First-principles data

Q: What does DFT-r2SCAN give for Zr3CdC (space group Pm-3m)?
A: The total magnetic moment per atom is 0.00 μ_B/atom.

Q: What does DFT-r2SCAN give for RbK₅O₃ (space group P4/nmm, No. 129)?
A: The mass density is 2.79 g cm⁻³, the energy relative to the most stable decomposition products is 9 meV/atom and the atomisation energy per atom is 2.64 eV per atom.

Task: estimate the DFT-PBEsol result for BaSi (space group Cmcm, No. 63) (in the SrSi lattice) (remark: doubtful).
Answer: density of electronic states g(E) within roughly 0.2 eV on either side of the Fermi level 0.270 states/eV per atom

Q: What does r2SCAN+rVV10 give for WOBrF (space group Immm, No. 71)?
A: The E_f is -1.80 eV per atom.

Q: What does DFT-r2SCAN give for TlSbO3 (space group Fd-3m)?
A: The total magnetic moment per atom is 0.00 μ_B/atom.

Task: estimate the DFT-PBE result for Cu₂PdGa (space group F4̄3m, No. 216).
Answer: E_f -0.26 eV per atom

Q: What does r2SCAN+rVV10, from the Fermi surface give for Mg₂NiPdSb₂ (space group R3m, No. 160)?
A: The average plasma frequency is 5.61 eV.

Task: estimate the DFT-PBEsol result for B3 AlP (biaxially strained by +3% in the (001) plane, cell otherwise fixed).
Answer: computed direct band gap 2.554 eV
Experiment gives unstrained AlP (zincblende, F-43m) a smallest direct gap of 3.62 eV (298 K).

Task: estimate the PET-OMat-S (machine-learned potential) result for ThCr2Si2-type BaPd₂As₂.
Answer: average volume per atom 21.6 Å^3/atom

Q: What does DFT-r2SCAN give for MgBeSi (space group Pnma) (no spin)?
A: The mass density is 2.33 g cm⁻³, the atomisation energy per atom is 3.38 eV per atom and the density of states at the Fermi level is 0.13 per eV per atom.

Task: estimate the DFT-r2SCAN result for Li₂Cd₂Al (space group R3̄m, No. 166).
Answer: average volume per atom 17.8 Å^3/atom

Q: What does LAK give for Sn₃PtSe₈ (space group C2/m, No. 12) (remark: doubtful: it includes the strain energy of another functional's geometry)?
A: The E_f is -0.36 eV per atom.